Simulation summary

formula, space group, functional, density of states within about 0.2 eV of the Fermi level [states/eV per atom]
Ta3VC4, Pm-3m, TM, 0.435